Simulation summary

Crystal  Symmetry  Method  Enthalpy of formation [eV/atom]
CsEuBrCl2  P4/mbm, no. 127  r²SCAN+rVV10  -2.50
C40 TaGe2  -  PET-OMAD-S (machine-learned potential)  -0.32